| compound | symmetry | method | result |
|---|---|---|---|
| CaCoSi3 | Cmmm | r²SCAN | interband imaginary permittivity ε″ at 0.5 eV 49; interband imaginary permittivity ε″ at 0.75 eV 32; interband imaginary permittivity ε″ at 1 eV 20; interband imaginary permittivity ε″ at 1.25 eV 16; interband imaginary permittivity ε″ at 1.5 eV 12; interband imaginary permittivity ε″ at 2 eV 8.4 |
| Hf₅MoRu₄ | P4/mmm | r²SCAN | interband imaginary permittivity ε″ at 3 eV 17; interband imaginary permittivity ε″ at 5 eV 13 |